Computed values

| crystal | symmetry | system | method | thermopower at 900 K for a doping level of 1e+18 cm⁻³ [μV K⁻¹] | thermopower at 900 K for a doping level of 1e+19 cm⁻³ [μV K⁻¹] | thermopower at 900 K for a doping level of 1e+20 cm⁻³ [μV K⁻¹] | thermopower at 900 K for a doping level of 1e+21 cm⁻³ [μV K⁻¹] |
|---|---|---|---|---|---|---|---|
| LaYS2F2 | P4mm | holes | r2SCAN+SOC | 776 | 578 | 382 | 196 |